First-principles data

r²SCAN predicts that NaBiWMoO$_{8}$ (I$\bar{4}$, No. 82) has an enthalpy of formation of -2.10 eV per atom.
GGA-PBEsol predicts that TaFeNi$_{2}$ (Amm2, No. 38) has an enthalpy of formation of -0.27 eV per atom.